First-principles data

formula; symmetry; functional; remark; magnetic moment per formula unit [μB]
Ga4 Mn2 Sc1; I4/mmm; v2-sregTM; other calculations of this phase find no net moment; 4.45